Calculated properties

formula, space group, method, result
Y3PdIn3Si2, P-62m, r2SCAN, interband ε2 (3 eV) 17; interband ε2 (5 eV) 7.1
MgSnVCl6, P-31c, r2SCAN+U, energy above hull 32 meV/atom; density 3.05 g/cm³; formation energy with spin-orbit coupling -1.599 eV/atom
CsAg2Br2Cl, Cmcm, r2SCAN+rVV10, field gradient Vzz (Cs) 6.69 ×10²¹ V/m²; field gradient's asymmetry (Cs) 0.30; quadrupole coupling size (Cs) 0.555 MHz; highest NQR line (Cs) 0.118 MHz; field gradient Vzz (Ag) 5.51 ×10²¹ V/m²; field gradient's asymmetry (Ag) 0.88
HfSeS, R3m, vdW-DF-cx, calculated band gap 0.37 eV